Simulation summary

Compound	Space group	System	Theory	Remark	Result
A15 V3Ge	Pm-3n	-	r²SCAN	-	shear modulus 66 GPa
PdNiCuIn	Pmmm	-	LDA	without LO-TO splitting	highest zone-center phonon 242 cm⁻¹
LiIn₂AsTe₂	I-4m2	-	BEEF-vdW	-	elastic Debye temperature 179.4 K
Mg₂ScCr₃Se₈	R-3m	T/K = 300	r²SCAN	-	frequency below which heat is carried (50%) 42 cm-1; frequency below which heat is carried (90%) 98 cm-1